Simulation summary

Task: estimate the DFT-r2SCAN result for chalcopyrite GaAgSe2.
Answer: cell volume V (16 atoms) 397.7 Å³

Task: estimate the DFT-r2SCAN result for AgZnF4 [Pc].
Answer: cell volume V 301.0 Å³, number of formula units Z 4 and volume per atom 12.54 Å³

Task: estimate the DFT-HSE06 result for monoclinic ZnPdAgCa2 [No. 15].
Answer: unit cell volume (20 atoms) 462.2 Å³

Q: What does MACE-MPA-0 (machine-learned potential) give for monoclinic ordered Mg0.2Zn0.8O [No. 12]?
A: The unit cell volume is 201.6 Å³, the number of atoms in the cell is 20 and the volume per atom is 10.08 Å³.

Q: What does DFT-PBEsol give for triclinic AuPd3Lu [No. 1]?
A: The unit-cell volume is 82.94 Å³ and the number of atoms in the cell is 5.

Task: estimate the DFT-r2SCAN result for Nb3Rh4Pd [Pmma].
Answer: unit cell volume 243.2 Å³, number of formula units Z 2 and volume per atom 15.20 Å³

Task: estimate the DFT-r2SCAN result for rhombohedral NiBiO3 [No. 167].
Answer: unit cell volume (hexagonal axes) 329.4 Å³ and number of formula units Z 6

Task: estimate the SevenNet-l3i5 (machine-learned potential) result for tetragonal Al6NiIrCu4 [No. 99].
Answer: cell volume (Z = 1) 158.3 Å³

Task: estimate the DFT-r2SCAN result for ZrIn2Al [I-4m2].
Answer: conventional cell volume 166.3 Å³ and number of atoms in the cell 8

Q: What does DFT-r2SCAN give for tetragonal Ni4La3Si4 [No. 139]?
A: The unit-cell volume (22 atoms) is 405.2 Å³ and the volume per atom is 18.42 Å³.

Task: estimate the DFT-PBEsol result for trigonal MoSi3C4 [No. 156].
Answer: volume of the conventional unit cell (Z = 1) 87.57 Å³

Task: estimate the DFT-r2SCAN result for tetragonal Zn2NiMnHfGe4 [No. 115].
Answer: volume of the conventional unit cell 287.5 Å³ and number of formula units Z 2

Q: What does MS0 give for monoclinic ScNa2SbTe4 [No. 10]?
A: The volume of the unit cell is 242.0 Å³ and the number of atoms in the cell is 8.

Task: estimate the DFT-r2SCAN result for orthorhombic Cu2BaSe2.
Answer: volume of the unit cell (Z = 4) 433.4 Å³

Q: What does PET-MAD-S 1.6 (machine-learned potential) give for CuAg2Pd [I4/mmm]?
A: The unit cell volume (8 atoms) is 122.8 Å³.

Q: What does vdW-DF-cx give for CeN [Fm-3m]?
A: The cell volume is 125.4 Å³ and the number of formula units Z is 4.

Task: estimate the DFT-PBEsol result for SnPb4Se2Te3 [R3m].
Answer: cell volume V (hexagonal axes, Z = 3) 926.8 Å³ and volume per atom 30.89 Å³

Q: What does PET-OMat-S (machine-learned potential) give for monoclinic In3S4 [No. 12]?
A: The volume of the conventional unit cell is 330.5 Å³ and the number of formula units Z is 2.

Q: What does DFT-r2SCAN give for orthorhombic BePtGd [No. 62]?
A: The unit-cell volume is 213.1 Å³ and the number of formula units Z is 4.

Task: estimate the DFT-r2SCAN result for MgCd2MnTe4 [Pmm2].
Answer: volume of the unit cell 272.0 Å³ and number of atoms in the cell 8

Q: What does DFT-PBEsol give for tetragonal ordered Sn0.5Si0.5O2 [No. 82]?
A: The conventional cell volume (12 atoms) is 213.1 Å³.

Task: estimate the PET-OMat-S (machine-learned potential) result for trigonal ZnMg2O3 [No. 156].
Answer: cell volume (12 atoms) 147.4 Å³

Task: estimate the r²SCAN+rVV10 result for SrUBr6 [C2/c].
Answer: volume of the unit cell (32 atoms) 1206 Å³ and volume per atom 37.70 Å³

Q: What does DFT (LDA) give for monoclinic Nb3CuO8 [No. 14]?
A: The cell volume (Z = 4) is 529.9 Å³.